First-principles data

formula & symmetry & theory & calculated energy gap, corrected for any spin-orbit coupling, minus the depth of the self-trapped electron state below the CBM [eV] \\
\hline
Al2Mo3O12 & Pbcn & derived from HSE06, and from the study of self-trapping (r2SCAN, with the carrier's self-interaction removed), with any spin-orbit correction & 3.35 \\